First-principles data

[HSE12+SOC] Fr3RbCu4 (Pmmm), on the lattice of Fr3RbAu4: calculated E_g = 0.00 eV
[r2SCAN] AgZnScF₆ (P-31c, #163), at T = 300 K: intragrain lattice thermal conductivity along a for a grain size of 100 nm = 1.6 W m⁻¹ K⁻¹, lattice contribution to the thermal conductivity along b within one grain of size 100 nm = 1.6 W m⁻¹ K⁻¹, lattice thermal conductivity along the c axis within a single 100 nm grain = 0.89 W m⁻¹ K⁻¹
[r2SCAN] Ag₂ZnCl₄ (I-42m, #121): V/N = 27.5 Å^3/atom
[MS1] InB5P3Sb3 (P3m1): V/N = 17.1 Å^3/atom
[r2SCAN] ScAgAuGa (F-43m, #216): DOS at E_F with SOC = 0.36 per eV per atom
[r²SCAN+U] FeRh₁₅O₂₄ (R3, #146): K_0 = 249 GPa
[LDA] fluorite-type purple gold, (001) biaxial strain, ε = +2.4%: minimum optical phonon frequency ω_min at the Γ point (imaginary modes negative) = 220.0 cm⁻¹
[r2SCAN] Ta₅Cr (C2/m, #12): Néel temperature = 39 K, magnetic ordering temperature in the mean-field approximation = 67 K, magnon energy bandwidth = 143 meV